Simulation summary

MgPdPt (Cmmm) / DFT (r2SCAN) / cell volume 184.0 Å³ / number of atoms in the cell 12
BiAs$_{2}$PS$_{6}$ (Pm, No. 6) / rVV10 / cell volume (20 atoms) 465.6 Å³